Simulation summary

| crystal | space group | functional | remark | result |
|---|---|---|---|---|
| triclinic Rb₇Na₄AgCe₄F₂₄ | P1, No. 1 | r2SCAN+U | the magnetic order is undecided | largest local moment 0.93 Bohr magnetons; μ_0M_s 0.06 T; energy gain of the FM state over the most stable alternative spin configuration 0.0 meV per magnetic atom |
| tetragonal nickel zirconium oxide (Ni₂ZrO₄) | P4/mmm, No. 123 | r2SCAN+U | - | largest local moment 1.64 Bohr magnetons; μ_0M_s 0.00 T; energy gain of the FM state over the most stable alternative spin configuration -129 meV per magnetic atom |
| pyrochlore Dy₂V₂O₇ | - | r2SCAN+U | 4f moments left out | largest local moment 0.85 Bohr magnetons; μ_0M_s 0.19 T; energy gain of the FM state over the most stable alternative spin configuration 6 meV per magnetic atom |
| La6CoIn2 | Amm2 | r2SCAN | - | largest local moment 1.38 Bohr magnetons; μ_0M_s 0.00 T; abs((N_↑ − N_↓)/(N_↑ + N_↓)) at E_F 0.00 %; energy gain of the FM state over the most stable alternative spin configuration -51 meV per magnetic atom |
| MnTi3O6 | P1 | r2SCAN+U | the magnetic order is undecided | largest local moment 4.09 Bohr magnetons; μ_0M_s 0.32 T |
| monoclinic TcCCl₇ | C2/m, No. 12 | r2SCAN+rVV10 | - | largest local moment 1.85 Bohr magnetons; μ_0M_s 0.00 T; energy gain of the FM state over the most stable alternative spin configuration -7 meV per magnetic atom |
| tetragonal copper aluminum oxide (CuAl₂O₄) | P4₁22, No. 91 | r2SCAN+U | - | largest local moment 0.72 Bohr magnetons; μ_0M_s 0.00 T; energy gain of the FM state over the most stable alternative spin configuration -14 meV per magnetic atom |
| cubic Fe-Co compound Fe₇Co | Im-3m, No. 229 | r2SCAN | - | largest local moment 2.82 Bohr magnetons; μ_0M_s 2.55 T; abs((N_↑ − N_↓)/(N_↑ + N_↓)) at E_F 64 %; energy gain of the FM state over the most stable alternative spin configuration 180 meV per magnetic atom |
| tetragonal scandium titanium oxide (ScTi₁₅O₃₂) | P-4m2, No. 115 | r2SCANh | the magnetic order is undecided | largest local moment 0.22 Bohr magnetons; μ_0M_s 0.02 T |
| hexagonal Zr-Ta-Mn compound Zr₂Ta₂Mn₃ | P6/mmm, No. 191 | r2SCAN | - | largest local moment 3.20 Bohr magnetons; μ_0M_s 0.23 T; abs((N_↑ − N_↓)/(N_↑ + N_↓)) at E_F 12 %; energy gain of the FM state over the most stable alternative spin configuration -180 meV per magnetic atom |
| cubic silver molybdenum selenide (Ag₃MoSe₄) | P-43m, No. 215 | r2SCAN+rVV10 | - | largest local moment 0.80 Bohr magnetons; μ_0M_s 0.05 T; abs((N_↑ − N_↓)/(N_↑ + N_↓)) at E_F 100 %; energy gain of the FM state over the most stable alternative spin configuration 12 meV per magnetic atom |
| Mn3FePd6 | Cm | r2SCAN | - | largest local moment 4.14 Bohr magnetons; μ_0M_s 0.00 T; abs((N_↑ − N_↓)/(N_↑ + N_↓)) at E_F 0.00 %; energy gain of the FM state over the most stable alternative spin configuration -69 meV per magnetic atom |
| tetragonal Co-Pt compound Co₄Pt₃ | I4/mmm, No. 139 | r2SCAN | - | largest local moment 2.10 Bohr magnetons; μ_0M_s 1.14 T; abs((N_↑ − N_↓)/(N_↑ + N_↓)) at E_F 59 %; energy gain of the FM state over the most stable alternative spin configuration 6.7 meV per magnetic atom |
| cubic magnesium cobalt chromium oxide (MgCoCr₄O₈) | F-43m, No. 216 | r2SCAN+U | - | largest local moment 2.49 Bohr magnetons; μ_0M_s 0.00 T; energy gain of the FM state over the most stable alternative spin configuration -37 meV per magnetic atom |
| NiNb3S6 | P6322 | r2SCAN | - | largest local moment 1.21 Bohr magnetons; μ_0M_s 0.00 T; abs((N_↑ − N_↓)/(N_↑ + N_↓)) at E_F 0.00 %; energy gain of the FM state over the most stable alternative spin configuration -14 meV per magnetic atom |
| orthorhombic uranium oxide (U₃O₈) | Cmmm, No. 65 | r2SCAN+U | - | largest local moment 0.89 Bohr magnetons; μ_0M_s 0.00 T; energy gain of the FM state over the most stable alternative spin configuration -12 meV per magnetic atom |
| Li6Mn9Rh7O32 | R-3m | r2SCAN+U | the magnetic order is undecided | largest local moment 2.74 Bohr magnetons; μ_0M_s 0.53 T; abs((N_↑ − N_↓)/(N_↑ + N_↓)) at E_F 100 %; energy gain of the FM state over the most stable alternative spin configuration 3 meV per magnetic atom |
| cubic calcium copper cobalt oxide (CaCu₃Co₄O₁₂) | Im-3, No. 204 | r2SCAN | the magnetic order is undecided | largest local moment 0.16 Bohr magnetons; μ_0M_s 0.07 T; abs((N_↑ − N_↓)/(N_↑ + N_↓)) at E_F 97 % |
| higher manganese silicide Mn₄Si₇ | - | r2SCAN+rVV10 | - | largest local moment 0.54 Bohr magnetons; μ_0M_s 0.00 T |
| UMoO5 | Pcca | r2SCAN+U | - | largest local moment 0.89 Bohr magnetons; μ_0M_s 0.00 T; energy gain of the FM state over the most stable alternative spin configuration -6 meV per magnetic atom |
| tetragonal magnesium manganese telluride (MgMnTe₂) | I-42d, No. 122 | r2SCAN | - | largest local moment 4.38 Bohr magnetons; μ_0M_s 0.00 T; energy gain of the FM state over the most stable alternative spin configuration -52 meV per magnetic atom |
| orthorhombic magnesium chromium sulfide (Mg₂Cr₂S₅) | Pmm2, No. 25 | r2SCAN+rVV10 | the magnetic order is undecided | largest local moment 2.79 Bohr magnetons; μ_0M_s 0.42 T; energy gain of the FM state over the most stable alternative spin configuration 0.0 meV per magnetic atom |
| cubic cesium vanadium selenide (Cs₄VSe₄) | P-43n, No. 218 | r2SCAN | the magnetic order is undecided | largest local moment 0.99 Bohr magnetons; μ_0M_s 0.01 T; energy gain of the FM state over the most stable alternative spin configuration -1 meV per magnetic atom |
| Ni5Ru2 | C2/c | r2SCAN | the magnetic order is undecided | largest local moment 0.66 Bohr magnetons; μ_0M_s 0.58 T; abs((N_↑ − N_↓)/(N_↑ + N_↓)) at E_F 24 %; energy gain of the FM state over the most stable alternative spin configuration 1 meV per magnetic atom |